Formula & Space group & Case & Method & Result \\
\hline
tetragonal Ir4Sn6Sr & I-42m & - & DFT-r2SCAN & average Bader charge of Sr 1.39 e; average Bader charge of Ir -1.17 e; average Bader charge of Sn 0.55 e \\
B2 RuTi & Pm-3m & +4.5% shear strain between [001] and [110] & PBEsol+DMFT & highest long-lived on-site d-electron moment in the paramagnetic (PM) phase 0.064 μ_B; largest instantaneous d-electron local moment 1.556 μ_B; quasiparticle mass renormalisation 1.118 \\